DFT results

| compound | symmetry | theory | remark | electron effective mass [m0] |
|---|---|---|---|---|
| CdHgZn2Te3Se | Pm | PBEsol | doubtful: the gap is so narrow that the bands may be inverted | 0.04 |
| Rb2Li2ThO4 | C2/m | AM05 | - | 0.51 |